{"formula": "WSe2, doped with 10^20.46 cm⁻³ Nb, grown at 1100 °C with anion share 0.6", "xc": "r2SCAN", "log10 of the p-type carrier density in 1/cm³": 20.46, "thermal ionisation energy of the acceptor [eV]": 0.0823, "log10 of the solid solubility limit in atoms/cm³": 21.08, "μ − μ_sat [eV]": -0.413}